According to HSE (33% exact exchange) defect and phase energies in mass action, GaP with 10^18.3 beryllium dopant atoms per cubic centimetre, synthesized at 900 °C with the anion share set to 0 has a log10 of the solubility per cm³ of 18.53 and a supersaturation of -0.0891 eV.
According to GGA-PBE, the rhombohedral CuGaPCl (11-20) surface (R3m) (d_slab = 3.9 Å) has a surface electron affinity of 3.42 eV.
At the r²SCAN level, orthorhombic CaTmNiGe3 (Cmmm) (remark: 4f moments left out) shows a magnetic moment of 0.00 μB per atom.
At the revPBE level, L12 scandium trialuminide (under biaxial strain of -3% in the (110) plane) shows a volume of 16.8 Å³ per atom.
According to r2SCAN+U, tetragonal Cs2FeF6 (I4/mmm) (remark: the magnetic order is undecided) has a magnetic moment of 0.44 μB per atom.
According to HSE06@PBE, cubic gallium(III) arsenide (+2.4% [110] uniaxial strain, lateral dimensions fixed) has a theoretical band gap of 0.95 eV. In the lab, unstrained GaAs (zincblende, F-43m) shows a band gap of 1.42 eV (298 K).
At the r²SCAN level, trigonal LaTaSiO6 (P312) shows an electronic permittivity of 3.89, a lowest optical vibration at Γ of 109 cm⁻¹, a highest vibration at Γ, with the longitudinal shift of 793 cm⁻¹ and a mean frequency of the polar vibrations of 146 cm⁻¹.
According to GGA-PBEsol, cubic Y4PtTe3 (Pm-3m) has a density of 7.18 g/cm³ and a states at Fermi level of 1.05 per eV per atom.
At the at 0 K, r2SCAN level, trigonal Rb3Nb2V3O14 (P31m) shows a largest clamped Pockels coefficient r of 12.70 pm/V, a clamped n³r in the best direction of 84.4 pm/V and a largest clamped n³r over the permittivity along the field of 6.53 pm/V.
At the r²SCAN level, hexagonal Lu2CoSi3 (P6/mmm) shows a density of 7.92 g/cm³, a cohesive energy of 5.28 eV/atom and a states at Fermi level of 0.45 per eV per atom.
According to GGA-PBE, Sr3UO6 (P21/c) has a density of 6.01 g/cm³, an energy above competing phases of 22 meV/atom and a cohesive energy of 6.09 eV/atom.
At the r2SCAN+rVV10 level, rhombohedral BiUO4 (R-3m) shows a magnetic moment of 0.17 μB per atom.
According to PBE+D3(BJ), a sheet of ZnGe2SiTe2 (R3m) (1 layer) has a cleavage energy of 0.62 J/m².
At the GGA-PBEsol level, anatase titania shows a theoretical smallest direct gap of 2.414 eV. Measurements on TiO2 (I41/amd) find a smallest direct gap of 3.5 eV (anatase).
According to r2SCAN+rVV10, hexagonal Cs6NaSbPo (P-6) has a magnetic moment of 0.00 μB per atom.
According to r²SCAN, tetragonal Li5Mn2P4 (I-4) has a volume of 17.4 Å³ per atom.
At the r2SCAN+rVV10 level, trigonal ordered Hg1.25Cd0.75Se (P3m1) shows a share of sunlight that a flat surface absorbs of 57 %, a plasmonic quality −ε1/ε2 at 633 nm of 0.00 and a reflectance at 633 nm of 43 %.
According to r2SCAN+rVV10, defect chalcopyrite cadmium indium telluride has a density of 5.73 g/cm³, an energy above competing phases of -18 meV/atom and a cohesive energy of 2.85 eV/atom. In experiments on CdIn2Te4 (I-4), the density is 5.9 g/cm³ (defect chalcopyrite).
At the r2SCAN+rVV10 level, NiBi2 (C2/m) shows a density of 11.22 g/cm³, an energy above competing phases of 2 meV/atom, a cohesive energy of 3.33 eV/atom and a states at Fermi level of 0.46 per eV per atom.
At the DFT-LDA level, trigonal InAl4GaN6 (P3m1) (under biaxial strain of +1% in the (10-10) plane) shows a hole mass (harmonic mean over directions) of 0.754 m_e, an energy relative to the unstrained cell of 2.553 meV/atom and a mean in-plane stress, positive in tension of 3.786 GPa.
According to r²SCAN, cubic Cs3BiF6 (Fm-3m) has a volume of 25.7 Å³ per atom.
At the GGA-PBEsol level, Chevrel-phase BaMo6S8 shows a density of 5.71 g/cm³ and a states at Fermi level of 0.65 per eV per atom.
At the GGA-PBE level, tetragonal Ti2TaTe2 (I4/mmm) shows a magnetic moment of 0.00 μB per atom.
At the r²SCAN level, Co2PtNiAs2 (P-62m) (remark: doubtful) shows a density of states within about 0.4 eV of the Fermi level of 0.620 states/eV per atom.
At the r2SCAN+rVV10 level, CaNi2B2 (I4/mmm) (remark: the magnetic order is undecided) shows a largest atomic moment of 0.19 μB, a magnetisation of 0.08 T, a size of the spin polarisation at Fermi level of 16 % and a lead of parallel spins over the best other order of 0.0 meV per magnetic atom.
According to r²SCAN, monoclinic NaAgO2 (C2/m) has a density of 5.23 g/cm³ and a cohesive energy of 3.20 eV/atom.
According to Boltzmann equation in r2SCAN+rVV10, NdLuO2Br2 (P4/nmm) (temperature: 300) has a mean lattice thermal conductivity at 300 K by the Boltzmann equation in r2SCAN of 3.77 W/(m K), a mean width of the phonons, as a share of their frequency, at 300 K by the Boltzmann equation in r2SCAN of 2.2 % and a share of the lattice thermal conductivity that is tunnelling between modes at 300 K by the Boltzmann equation in r2SCAN of 4 %.
According to PW91, Bi2O2Se (I4/mmm) has a theoretical band gap of 0.52 eV.
According to r²SCAN, monoclinic Li4AlSbO6 (C2) has a density of 4.25 g/cm³, an energy above competing phases of -10 meV/atom and a cohesive energy of 4.81 eV/atom.
According to r²SCAN, LiCaSb (F-43m) has a density of 3.78 g/cm³, an energy above competing phases of 175 meV/atom and a cohesive energy of 3.01 eV/atom.
At the PBE+D3(BJ) level, a two-dimensional crystal of monoclinic BiIn2SbTe6 (Cm) (2-layer) shows a cleavage energy of 0.44 J/m².
According to SCAN, β-sodium disulfide (P63/mmc) (under biaxial strain of +3% in the (11-20) plane) has a theoretical smallest direct gap of 1.505 eV.